[r²SCAN] GaKSiO4 in P31c, no. 159: mean Bader charge (K) = 0.88 e, mean Bader charge (Ga) = 2.01 e, mean Bader charge (Si) = 3.33 e, mean Bader charge (O) = -1.55 e
[r2SCAN with HSE06 band edges] Ga3AlP4 in P-43m, interstitial P: zero phonon line (electron capture at charge +1) = 1.17 eV, relaxation energy (electron capture at charge +1) = 0.67 eV, emission peak if radiative (electron capture at charge +1) = 0.50 eV, emission width at 300 K (electron capture at charge +1) = 0.44 eV
[r2SCAN+rVV10] Sr3Ag4Sb4 in Immm, (001) surface, ending in half a plane of Sr over SrSb2: work function = 2.19 eV
[r²SCAN] Fe4SmB in P6/mmm, no. 191: shear modulus = 83 GPa, Young's modulus = 210 GPa
[r²SCAN] CaBe2N2 in I4/mcm: highest polar longitudinal frequency = 1152 cm-1
[r²SCAN] SrRh2(SeO3)4 in P2/m, at 600 K: cubic forces at classical thermal displacements percent of harmonic = 21, four phonon percent of heat carrying phonons scattering = 21, tunnelling percent of conductivity = 19
[r²SCAN] Al4Y2Ba6O15 in P2/c, no. 13: electrons per atom (filled shells, O 2p) = 5.3, band centre from the valence band top (filled shells, O 2p) = -1.47 eV
[r²SCAN] Fe2VAl in F-43m: largest atomic moment = 2.68 μB, magnetisation = 0.72 T, size of the spin polarisation at Fermi level = 40 %